{"formula": "SrLaAsTe", "sg": "#160", "xc": "r2SCAN+rVV10 and r2SCAN", "electron Frohlich coupling": 0.996, "electron polaron binding [meV]": 23, "electron polaron mass [m_e]": 0.45, "hole Frohlich coupling": 1.10, "hole polaron binding [meV]": 26, "hole polaron mass [m_e]": 0.66}
{"formula": "Mg4Te3S", "sg": "Pmn21", "case": "holes", "xc": "HSE06 + SOC", "Seebeck coefficient at 300 K (doping 1e+18 per cm³) [μV/K]": 576, "Seebeck coefficient at 300 K (doping 1e+19 per cm³) [μV/K]": 380, "Seebeck coefficient at 300 K (doping 1e+20 per cm³) [μV/K]": 202, "Seebeck coefficient at 300 K (doping 1e+21 per cm³) [μV/K]": 68}
{"formula": "Y6SiS5", "sg": "C2/m", "xc": "r2SCAN", "shear modulus [GPa]": 56.2, "Young's modulus [GPa]": 140, "Poisson ratio": 0.24, "density [g/cm³]": 4.57, "hydrostatic bulk modulus [GPa]": 90.5, "universal anisotropy index": 0.95}
{"formula": "FePd2Al3", "sg": "#164", "case": "double counting: fixed, bands: r2scan, kelvin: 600", "xc": "r2SCAN+DMFT at 600 K with a fixed double counting", "magnetic ions' share of the states at the poorer edge of the gap by DMFT, taken as 0 if there is no gap or a wide band sets it [%]": 0.00}
{"formula": "Cu2Ag7", "sg": "#139", "xc": "r2SCAN", "reflectance (450 nm) [%]": 62, "reflectance (550 nm) [%]": 86, "reflectance (633 nm) [%]": 95, "reflectance (650 nm) [%]": 96}
{"formula": "Tl3Mg2UTe6", "sg": "C2/m", "xc": "r2SCAN+rVV10", "field gradient Vzz (Mg) [×10²¹ V/m²]": -0.083, "field gradient's asymmetry (Mg)": 0.53, "quadrupole coupling size (Mg) [MHz]": 0.397, "highest NQR line (Mg) [MHz]": 0.113}
{"formula": "MgZnSnF6", "sg": "#149", "xc": "r2SCAN", "largest Pockels coefficient [pm/V]": 0.60, "largest n3r [pm/V]": 2.61, "largest n3r over the permittivity along the field [pm/V]": 0.12}
{"formula": "Ba2MgSb2", "sg": "Ibam", "case": "at 600 K", "xc": "r2SCAN+rVV10", "median free path (heat carriers) [nm]": 8.9, "median speed (heat carriers) [km/s]": 1.6, "median lifetime (heat carriers) [ps]": 4.8}